{"formula": "BaAg2SnSe2S2", "sg": "C2", "xc": "r2SCAN+rVV10", "energy above the convex hull [meV per atom]": 5, "cohesive energy of the solid [eV per atom]": 3.84, "ρ [g cm⁻³]": 5.49, "formation energy per atom including spin-orbit coupling [eV per atom]": -0.891}
{"formula": "La5BiAs4", "sg": "R-3m", "xc": "r2SCAN+rVV10", "elastic shear modulus [GPa]": 39.8, "tensile modulus [GPa]": 99.7, "ν": 0.25, "ρ [g cm⁻³]": 6.51, "bulk modulus [GPa]": 67.4, "A^U": 1.0}
{"formula": "Ba2ZrS4(101) (I4/mmm) contacted by V2B3(010) (Cmcm), lattice match 2", "xc": "r2SCAN+rVV10 with HSE06 band edges", "remark": "this method failed a lab check: a barrier's change between two metals on one substrate", "n-SBH [eV]": -0.791, "p-SBH [eV]": 2.15}
{"formula": "1T-SnSe2", "sg": "P-3m1", "xc": "strained cells' levels (r2SCAN, without spin-orbit coupling)", "conduction-band deformation potential [eV]": 2.0}
{"formula": "TiPd7", "sg": "I4/mmm", "case": "+1.2% biaxial strain in the (100) plane", "xc": "r²SCAN", "electronic density of states near the Fermi level (within about 0.2 eV) [states/eV per atom]": 0.772, "ΔE vs. the undeformed cell [meV per atom]": 1.974, "average in-plane stress (tensile positive) [GPa]": 1.971}
{"formula": "Ba5Au2O8", "sg": "I4/mmm", "case": "at a temperature of 300 K", "xc": "r²SCAN", "single-grain lattice thermal conductivity κ_l (a axis, 100 nm grain) [W/m·K]": 1.8, "intragrain lattice thermal conductivity along b for a grain size of 100 nm [W/m·K]": 1.8, "κ_L along c in a single 100 nm grain [W/m·K]": 2.2}
{"formula": "Y3O3Se", "sg": "R-3", "case": "at a temperature of 300 K", "xc": "r²SCAN", "median phonon MFP for thermal transport [nm]": 61, "median group velocity of heat-carrying phonons [km/s]": 3.0, "κ-weighted median phonon relaxation time [ps]": 18}
{"formula": "rock salt BaSe", "case": "Ba monovacancy", "xc": "r2SCAN+rVV10 with HSE06 band edges", "full width at half maximum of the emission band at room temperature for electron capture at charge -1 [eV]": 0.32}